* LiCoPO4 (Pnma): r2SCAN+U Co 3d PDOS per atom integrated over occupied states 7.2, mean energy of the filled cobalt 3d states measured from the valence band edge -2.59 eV, P 3p PDOS per atom integrated over occupied states 1.1, mean energy of the filled phosphorus 3p states measured from the valence band edge -6.15 eV, O 2p PDOS per atom integrated over occupied states 5.1, mean energy of the filled oxygen 2p states measured from the valence band edge -3.92 eV